Task: estimate the r2SCAN+U result for cesium copper rhenium fluoride (Cs8Cu6ReF18) (#225).
Answer: density ρ 1.87 g/cm3 and E_compound − E_competing phases 210 meV atom⁻¹

Task: estimate the r²SCAN result for FeHf2Ni2RuV2 (#25) (superlattice period 2 + 2).
Answer: density ρ 10.86 g/cm3, average nearest-neighbor distance 2.539 Å, a-axis lattice constant 2.952 Å, b-axis lattice constant 11.80 Å, cell parameter along the c axis 6.438 Å and average bond length from Ru to its 13 closest atoms 2.773 Å

Q: What does GGA-PBEsol give for intermetallic BaPdSn (#194)?
A: The density ρ is 6.817 g/cm3, the average nearest-neighbor distance is 2.955 Å, the a-axis lattice constant is 4.562 Å, the cell parameter along the c axis is 9.798 Å and the average distance from the Pd site to its 3 nearest neighbors is 2.634 Å.

Q: What does r²SCAN give for Mg3Cd5SbN (Cm)?
A: The density ρ is 6.67 g/cm3, the E_compound − E_competing phases is 35 meV atom⁻¹, the atomisation energy per atom is 2.12 eV per atom and the electronic DOS g(EF) is 0.17 per eV per atom.

Q: What does r2SCAN+rVV10 give for a-Hf0.51Si0.24Y0.19La0.06O1.88 (remark: a learned potential made the glass)?
A: The density ρ is 6.85 g/cm3.

Q: What does r²SCAN give for scandium zirconium oxide (Sc3ZrO) (#221)?
A: The density ρ is 4.327 g/cm3, the average nearest-neighbor distance is 2.452 Å, the a-axis lattice constant is 4.529 Å and the average distance from the Sc site to its 2 nearest neighbors is 2.265 Å.

Q: What does r2SCAN+rVV10 give for a-Al0.73La0.16Ti0.11O1.55 (remark: a learned potential made the glass)?
A: The density ρ is 3.99 g/cm3.

Q: What does r2SCAN+rVV10 give for D0a MoNi3?
A: The density ρ is 9.87 g/cm3, the E_compound − E_competing phases is -16 meV atom⁻¹, the atomisation energy per atom is 5.24 eV per atom and the electronic DOS g(EF) is 0.75 per eV per atom.

Q: What does r2SCAN+rVV10 give for calcium lanthanum telluride (Ca4La8Te15) (#160) (NSP calculation)?
A: The density ρ is 5.15 g/cm3, the atomisation energy per atom is 4.68 eV per atom and the electronic DOS g(EF) is 0.217 per eV per atom.

Task: estimate the r2SCAN+rVV10 result for yttrium boride (YB) (#166).
Answer: density ρ 4.85 g/cm3, E_compound − E_competing phases 60 meV atom⁻¹ and atomisation energy per atom 5.75 eV per atom

Q: What does r²SCAN give for AgBiW2O8 (C2/m)?
A: The density ρ is 8.39 g/cm3.

Q: What does r2SCAN+rVV10 give for intermetallic BaLa5Bi6 (#12)?
A: The density ρ is 7.67 g/cm3, the E_compound − E_competing phases is 46 meV atom⁻¹, the atomisation energy per atom is 4.43 eV per atom and the electronic DOS g(EF) is 0.44 per eV per atom.